Computed values

Task: estimate the HSE06 result for Ca2Ti2O5Br2 (I4/mmm).
Answer: calculated electronic band gap 3.7 eV

Task: estimate the r²SCAN result for Al4N3Sb (P3m1) (3 GPa).
Answer: min. optical phonon freq. at Γ (imag. as negative) 31.51 1/cm

Task: estimate the r2SCAN with HSE06 band edges result for the W(Zn) defect in ZnWN2 (P63/mmc) (in equilibrium with the host's decomposition products) (remark: further charges may be stable).
Answer: defect formation energy ΔH_D,q (q = +3, E_F = E_V) 3.14 eV, defect formation energy ΔH_D,q (q = +2, E_F = E_V) 2.59 eV, defect formation energy ΔH_D,q (q = +1, E_F = E_V) 2.61 eV, defect formation energy ΔH_D,q (q = 0, E_F = E_V) 3.51 eV and defect formation energy ΔH_D,q (q = -1, E_F = E_V) 4.36 eV

Q: What does HSE06 give for the V(Si) defect in orthorhombic BaSiO3?
A: The 0–0 transition energy for hole capture starting from charge state -2 is 3.40 eV, the Franck-Condon shift d_FC for capture of a hole by a center of charge -2 is 2.00 eV, the vertical emission energy for radiative hole capture by the -2 state is 1.40 eV and the full width at half maximum of the emission band at 300 K for hole capture at charge -2 is 0.88 eV.